DFT results

amorphous Zr0.72Ti0.18N0.1 was studied in r2SCAN (remark: a learned potential made the glass; some cells are partly ordered), where its Kubo-Greenwood resistivity at 300 K equals 177 μΩ cm.